{"compound": "TaNi2Te2S", "space_group": "P21/m", "method": "r²SCAN+rVV10", "S quadrupolar coupling magnitude [MHz]": 13.7, "S NQR frequency ν_NQR (highest line) [MHz]": 7.03}
{"compound": "LuO(NO3)", "space_group": "I-4, No. 82", "method": "r²SCANh", "formation enthalpy [eV per atom]": -1.64}
{"compound": "Ba5Al5Sb", "space_group": "P-6m2", "method": "r2SCAN meta-GGA", "unscreened plasma frequency [eV]": 0.90, "root mean square (RMS) electron velocity on the Fermi surface [×10⁵ m/s]": 2.44, "interconnect figure of merit ρλ [×10⁻¹⁶ Ω m²]": 156, "minimum plasma frequency [eV]": 0.81, "maximum Drude plasma frequency [eV]": 0.94, "figure of merit ρλ along the optimal transport axis [×10⁻¹⁶ Ω m²]": 149}
{"compound": "rubidium lead neptunium sulfide (Rb2PbNpS4)", "space_group": "P2/m, No. 10", "method": "r²SCAN+rVV10", "E_above_hull [meV atom⁻¹]": 0.0, "crystal binding energy relative to isolated atoms [eV per atom]": 4.23, "crystallographic density Dx [g/cc]": 5.36, "formation energy per atom including spin-orbit coupling [eV per atom]": -1.448}
{"compound": "K2NiF4-type K2FeF4", "method": "r²SCAN+U", "calculated band gap Eg [eV]": 3.04}
{"compound": "Ca2HfS4", "space_group": "Pbam", "method": "r²SCAN shifted to the HSE06 gap", "calculated onset–gap separation (E_onset − E_gap) [eV]": 0.44, "optical absorption edge at 10 μm⁻¹ (direct transitions only) [eV]": 3.84, "α_dir(589 nm) [per μm]": 0.00, "maximum theoretical PV efficiency for a 0.5-micrometer-thick absorber (direct absorption only) [%]": 6.5}
{"compound": "yttrium iron nickel germanide (Y2FeNi3Ge4)", "space_group": "P-4m2, No. 115", "method": "r²SCAN with spin–orbit coupling", "magnetic anisotropy energy density [MJ/m³]": -0.39, "magnetic anisotropy ΔE [meV per magnetic atom]": -0.39}
{"compound": "LaVOSe2", "space_group": "C2/m, No. 12", "method": "HSE06 hybrid DFT", "calculated minimum direct band gap [eV]": 0.86}